{"formula": "CrVF5", "sg": "C2/c", "xc": "r2SCAN+U", "energy above the hull (EAH) [meV per atom]": 68, "D_calc [g/cc]": 3.60}
{"formula": "Ac1 F7 Sn1", "sg": "P21", "xc": "r2SCAN", "energy above the hull (EAH) [meV per atom]": 0.0, "E_coh [eV/atom]": 4.98, "D_calc [g/cc]": 4.97, "spin-orbit-corrected formation energy per atom [eV/atom]": -3.535}
{"formula": "Fr2 Mg1 Sn1", "sg": "Cmcm", "xc": "r2SCAN", "energy above the hull (EAH) [meV per atom]": 1, "D_calc [g/cc]": 4.88, "spin-orbit-corrected formation energy per atom [eV/atom]": -0.206}
{"formula": "K4TlBr5", "sg": "I4/m", "xc": "r2SCAN+rVV10", "energy above the hull (EAH) [meV per atom]": 6, "E_coh [eV/atom]": 3.11, "D_calc [g/cc]": 3.59, "spin-orbit-corrected formation energy per atom [eV/atom]": -1.749}
{"formula": "B3 Be3 F4 Na1 O9 Sr3", "sg": "R3m", "xc": "r2SCAN", "energy above the hull (EAH) [meV per atom]": 44, "E_coh [eV/atom]": 6.01, "D_calc [g/cc]": 3.52}
{"formula": "Ca3 Er2 N6 U1", "sg": "C2/m", "xc": "r2SCAN", "remark": "4f levels left out", "energy above the hull (EAH) [meV per atom]": 0.0, "D_calc [g/cc]": 7.42}
{"formula": "C26H20Eu2N4O18", "sg": "P-1", "xc": "r2SCAN+rVV10", "energy above the hull (EAH) [meV per atom]": 280, "E_coh [eV/atom]": 5.23, "D_calc [g/cc]": 2.31}
{"formula": "Ca3C3Se", "sg": "P1", "xc": "r2SCAN", "energy above the hull (EAH) [meV per atom]": 104, "E_coh [eV/atom]": 5.28, "D_calc [g/cc]": 3.07}
{"formula": "α-Li2O", "xc": "r2SCAN", "energy above the hull (EAH) [meV per atom]": 0.0, "E_coh [eV/atom]": 3.98, "D_calc [g/cc]": 2.08, "lab value": "cohesive energy = 278.83 kcal/mol, or 4.0304 eV per atom (single crystal, atomization enthalpy at 298.15 K), density = 2.02 g/cm³"}
{"formula": "Zn2InCr3S8", "sg": "R-3m", "xc": "r2SCAN", "energy above the hull (EAH) [meV per atom]": 22, "E_coh [eV/atom]": 3.81, "D_calc [g/cc]": 4.16}
{"formula": "NaLi2PuBr8", "sg": "P-1", "xc": "r2SCAN+rVV10", "energy above the hull (EAH) [meV per atom]": 100, "E_coh [eV/atom]": 3.11, "D_calc [g/cc]": 4.30, "spin-orbit-corrected formation energy per atom [eV/atom]": -1.466}
{"formula": "Bi1 Ca1 Cs1 I6", "sg": "P312", "xc": "r2SCAN+rVV10", "energy above the hull (EAH) [meV per atom]": 52, "E_coh [eV/atom]": 2.80, "D_calc [g/cc]": 4.24, "spin-orbit-corrected formation energy per atom [eV/atom]": -1.168}
{"formula": "Al1 Br1 Hg1 Te1", "sg": "P3m1", "xc": "r2SCAN+rVV10", "energy above the hull (EAH) [meV per atom]": 84, "E_coh [eV/atom]": 2.69, "D_calc [g/cc]": 5.39, "spin-orbit-corrected formation energy per atom [eV/atom]": -0.540}
{"formula": "F4 In1 Zn1", "sg": "P1", "xc": "r2SCAN", "energy above the hull (EAH) [meV per atom]": 54, "E_coh [eV/atom]": 3.72, "D_calc [g/cc]": 5.70}
{"formula": "Be4 Hf1 Os1", "sg": "F-43m", "xc": "r2SCAN", "energy above the hull (EAH) [meV per atom]": 0.0, "E_coh [eV/atom]": 5.47, "D_calc [g/cc]": 10.31, "spin-orbit-corrected formation energy per atom [eV/atom]": -0.525}
{"formula": "Cl8 Np1 Rb2", "sg": "P-1", "xc": "r2SCAN+rVV10", "energy above the hull (EAH) [meV per atom]": 29, "E_coh [eV/atom]": 3.47, "D_calc [g/cc]": 3.35, "spin-orbit-corrected formation energy per atom [eV/atom]": -1.918}